Simulation summary

According to PBEsol, RhSn2 in I4/mcm has a unit cell volume of 232.2 Å³ and a number of formula units Z of 4. According to PET-MAD-S 1.6 (machine-learned potential), zirconium arsenide (Zr2As) in P-62m has a unit cell volume of 180.0 Å³ and a number of atoms in the cell of 9. According to r²SCAN, rruffite (Ca2Cu(AsO4)2·2H2O) has a unit cell volume of 405.8 Å³ and a number of atoms in the cell of 38. According to r²SCAN, Ta3V2Ni intermetallic in Cmmm has a unit cell volume (Z = 2) of 182.4 Å³. At the HSE06 level, niobium tin gold carbide (Nb8Sn3AuC4) in Imm2 shows a unit cell volume (32 atoms) of 494.3 Å³. At the WC level, indium selenide (InSe) in Pnnm (remark: doubtful: it relaxed to a cell whose proportions differ from the given one's by over 8%) shows a unit cell volume of 206.2 Å³ and a number of formula units Z of 4. At the rev-vdW-DF2 level, Si3GeS4Se4 in P1 shows a unit cell volume of 302.1 Å³ and a number of formula units Z of 1. At the r2SCAN+U level, CuReO4 in Fd-3m shows a unit cell volume of 655.7 Å³, a number of atoms in the cell of 48 and a volume per atom of 13.66 Å³. According to PBEsol, Li2CuAsS4 in Pc has a unit cell volume of 312.7 Å³ and a number of formula units Z of 2. According to SOGGA, strontium gold germanide (SrAuGe3) in I4mm has a unit cell volume (10 atoms) of 209.2 Å³. According to LDA, gallium telluride (Ga2Te5) in I4/m has a unit cell volume of 408.5 Å³ and a number of atoms in the cell of 14. According to HSE06, MnCu3Te2Se2 in Cmm2 has a unit cell volume of 381.5 Å³, a number of formula units Z of 2 and a volume per atom of 23.85 Å³. At the r²SCAN level, Ti2Mo3Al5 intermetallic in C2/m shows a unit cell volume (Z = 2) of 305.8 Å³. At the r2SCAN0 level, copper rhodium telluride (CuRhTe4) in P2/m shows a unit cell volume of 154.2 Å³ and a number of formula units Z of 1. At the PBEsol level, SrRhZn intermetallic in P4/nmm shows a unit cell volume (Z = 2) of 128.7 Å³. According to HSE06, calcium tin sulfide (Ca6SnS8) in Fm-3m has a unit cell volume (Z = 4) of 1459 Å³ and a volume per atom of 24.31 Å³.